DFT results

B1 cesium chloride
functional: DFT-LDA
conventional cell volume (8 atoms): 304.3 Å³

AlSbP2Br2 in P2/m, monoclinic
functional: PET-MAD-S 1.6 (machine-learned potential)
volume of the conventional unit cell: 144.4 Å³
number of atoms in the cell: 6
volume per atom: 24.06 Å³